DFT results

At the GGA-PBE level, tetragonal Be₆Si₃N₈ (P-4m2) shows an energy of formation of -0.5 eV/atom.

According to GGA-PBEsol, trigonal CdMg₂N₂ (P-3m1) has a volume of 13 Å³/atom.